DFT results

crystal; method; log10 of the solubility per cm³; supersaturation [eV]
20% GaSe-alloyed InSe:Cd (N_Cd = 10^15 cm⁻³, T_growth = 650 °C, anion share = 0.6); VASP (PBEsol with hybrid band edges); 18.55; -0.832
10^17.62 cm⁻³ Li-doped MgTe from growth at 1000 °C and anion share 0.95; HSE (33% exact exchange) defect and phase energies in mass action; 21.20; -0.745